Calculated properties

HSE06+D3 predicts that CBrN (Imm2) has a cell volume of 154.3 Å³ and a number of formula units Z of 2.
r²SCAN predicts that KBa3Sr4Ta2V6O24 (R-3m) has a cell volume (hexagonal axes) of 1453 Å³ and a number of atoms in the cell of 120.
r²SCAN predicts that Ca2As2O7 (P-1) has a volume of the conventional unit cell (22 atoms) of 285.8 Å³ and a volume per atom of 12.99 Å³.
r²SCAN+D4 gives IOF3 (P2_12_12_1) a unit cell volume of 306.2 Å³, a number of atoms in the cell of 20 and a volume per atom of 15.31 Å³.
r²SCAN predicts that Nd2Tb4O8(O2) (P2/m) has a cell volume (32 atoms) of 451.2 Å³ and a volume per atom of 14.10 Å³.
LDA gives ZnLaCoAl2 (P4/mmm) a unit-cell volume (Z = 1) of 90.78 Å³ and a volume per atom of 18.16 Å³.
GGA-PBEsol predicts that AgIn2Ga (Cm) has a unit-cell volume (Z = 2) of 168.6 Å³.
GGA-PBEsol predicts that Li2SrAsH (Cmcm) has a unit cell volume of 334.5 Å³, a number of atoms in the cell of 20 and a volume per atom of 16.72 Å³.